Calculated properties

Compound; Space group; Case; Functional; Remark; Result
wurtzite GaN; P63mc; Ge on Ga's site; HSE06; -; total magnetic moment in charge state +1 0 μ_B
tetragonal Ge1 Ni1 O4 Zn1; P4122; -; r2SCAN+U; without LO-TO splitting; maximum zone-center phonon frequency (no LO-TO splitting) 727 1/cm
monoclinic Cd2 Cs1 Ge2 Rb3; Pm; -; r2SCAN shifted to the HSE06 gap; -; "theoretical absorption onset relative to the band gap 0.25 eV; direct absorption edge (α = 10 μm⁻¹) 1.66 eV; coefficient of direct absorption for 589 nm light 38 per μm; ideal solar cell efficiency for a 0.5 μm thick absorber with direct absorption only 14.5 %"
trigonal Ag1 Ga1 P2 Se6; P-31c; -; r2SCAN and r2SCAN+rVV10; -; frequency of the highest polar LO mode 441 1/cm
CaAu2SnS4; I222; -; r2SCAN + SOC; -; Seebeck coefficient at zero doping and 900 K with 1/τ(E) ∝ DOS(E) -348 μV K⁻¹
tetragonal Ag3 Al5 La2; P-4m2; -; r²SCAN; -; volume 21.6 A^3/atom
orthorhombic Br4 Cl3 Cs3 Pb2; Imm2; -; r2SCAN+rVV10 shifted to the HSE06 gap; -; "refractive index in the long-wavelength limit 1.91; high-frequency dielectric constant 3.65; index of refraction n for 589 nm light 2.01; static electronic birefringence 0.097; birefringence at a wavelength of 589 nm 0.154; direct absorption edge (α = 1 μm⁻¹) 2.74 eV"
tetragonal Cr1 N5 Ti2 Zr2; I4/mmm; neutral vacant Cr site, calculated in a cell of 50 atoms; PBEsol+DMFT; -; "maximum long-time d-shell magnetic moment in the paramagnetic phase 2.603 μ_B; maximum instantaneous local moment of a d shell 2.889 μ_B"